Simulation summary

KSbTe<sub>2</sub> (space group #99)
functional: GGA-PBEsol
conventional cell volume (Z = 1): 152.7 Å³

NaCuMgS2 (space group P2/c)
functional: r²SCAN
conventional cell volume (Z = 2): 211.9 Å³

PbBeS2 (space group R-3m)
functional: MACE-MPA-0 (machine-learned potential)
conventional cell volume (hexagonal axes): 225.2 Å³
number of formula units Z: 3

WSeS (space group P-6m2)
functional: SevenNet-0+D3(BJ) (machine-learned potential)
conventional cell volume (12 atoms): 225.9 Å³

HfZrCSe (space group P63mc)
functional: GGA-PBEsol
conventional cell volume (Z = 2): 125.7 Å³

Y<sub>2</sub>LuLaN<sub>3</sub>F<sub>3</sub> (space group #6)
functional: PET-MAD-S 1.6 (machine-learned potential)
conventional cell volume: 155.3 Å³
number of atoms in the cell: 10

rock-salt lanthanum arsenide
functional: PET-OMAD-S (machine-learned potential)
conventional cell volume (8 atoms): 231.3 Å³

niobium disulfide (space group #186)
functional: r²SCAN+rVV10
conventional cell volume: 235.9 Å³
number of formula units Z: 4

Cu<sub>2</sub>AsF<sub>6</sub> (space group #15)
functional: r²SCAN+U+rVV10
conventional cell volume (Z = 4): 475.6 Å³

orthorhombic κ-gallium oxide
functional: CHGNet 0.3.0 (machine-learned potential)
conventional cell volume (Z = 8): 424.5 Å³
volume per atom: 10.61 Å³

Ag2MoO4 (space group Fd-3m)
functional: r²SCAN
conventional cell volume: 803.6 Å³
number of atoms in the cell: 56

ZnCuAgSiSe<sub>4</sub> (space group #82)
functional: HISS
conventional cell volume: 363.4 Å³
number of formula units Z: 2
volume per atom: 22.71 Å³

36R-ZnS (space group R3m)
functional: r²SCAN
conventional cell volume (hexagonal axes, 72 atoms): 1406 Å³

Cd<sub>3</sub>Ti<sub>5</sub> (space group #65)
functional: GGA-PBEsol
conventional cell volume: 280.6 Å³
number of atoms in the cell: 16

Sr2ZnWO6 (space group I4/m)
functional: HISS+SOC
conventional cell volume: 246.4 Å³
number of atoms in the cell: 20

Bi<sub>3</sub>Pt<sub>2</sub>Na (space group #160)
functional: r²SCAN
conventional cell volume (hexagonal axes): 449.8 Å³
number of formula units Z: 3
volume per atom: 24.99 Å³